First-principles data

Calculations on La2PdAu3Ge4 (P4mm) with DFT (r2SCAN) yield a D(EF) with spin-orbit interaction of 0.38 per eV per atom.

With DFT (r2SCAN), we obtain for orthorhombic Mg₃Pt₂In (Cmmm) a D(EF) with spin-orbit interaction of 0.31 per eV per atom.

With DFT (r2SCAN), we obtain for monoclinic CaYIr (C2/m) a D(EF) with spin-orbit interaction of 0.64 per eV per atom and an atomization energy per atom with SOC of 4.72 eV atom⁻¹.

With DFT (r2SCAN), we obtain for orthorhombic WAl₂ (Cmcm) a D(EF) with spin-orbit interaction of 0.26 per eV per atom and an atomization energy per atom with SOC of 5.04 eV atom⁻¹.

With DFT (r2SCAN), we obtain for tetragonal Cu₂AuAsSe₄ (I4̄2m) a D(EF) with spin-orbit interaction of 0.14 per eV per atom.

With DFT (r2SCAN), we obtain for Pd5Cu2Sn (I4/mmm) a D(EF) with spin-orbit interaction of 0.39 per eV per atom.

Calculations on MoRh5Pt2 (Pbam) with DFT (r2SCAN) yield a D(EF) with spin-orbit interaction of 1.00 per eV per atom.

Calculations on monoclinic NaCuUS₄ (P2₁/m) with DFT (r2SCAN) yield a D(EF) with spin-orbit interaction of 0.22 per eV per atom.

Calculations on orthorhombic La₄BiTe₃ (Cmmm) with r²SCAN+rVV10 yield a D(EF) with spin-orbit interaction of 0.56 per eV per atom.

Calculations on Ti6AuZn (Pm-3) with DFT (r2SCAN) yield a D(EF) with spin-orbit interaction of 1.06 per eV per atom.

Calculations on monoclinic Pt₅B₂ (C2/c) with DFT (r2SCAN) yield a D(EF) with spin-orbit interaction of 0.39 per eV per atom and an atomization energy per atom with SOC of 5.63 eV atom⁻¹.

Calculations on Mg4Rh3Au (R-3m) with DFT (r2SCAN) yield a D(EF) with spin-orbit interaction of 0.37 per eV per atom.

With DFT (r2SCAN), we obtain for monoclinic Zn₁₁GaSn (C2/m) a D(EF) with spin-orbit interaction of 0.29 per eV per atom.

With DFT (r2SCAN), we obtain for rhombohedral ScHf₃Zr₄N₈ (R3̄m) a D(EF) with spin-orbit interaction of 0.30 per eV per atom and an atomization energy per atom with SOC of 7.14 eV atom⁻¹.

Calculations on tetragonal Sr₂AuZn₄Ge₃ (P4̄m2) with DFT (r2SCAN) yield a D(EF) with spin-orbit interaction of 0.28 per eV per atom.

With DFT (r2SCAN), we obtain for L10 PtZn (P4/mmm) a D(EF) with spin-orbit interaction of 0.21 per eV per atom and an atomization energy per atom with SOC of 3.91 eV atom⁻¹.